1. Ta3Ag2TeS6 (Amm2): r2SCAN meta-GGA CIELAB lightness 64, CIELAB red-green coordinate a* 4, CIE b* -5, chroma (C*_ab) 6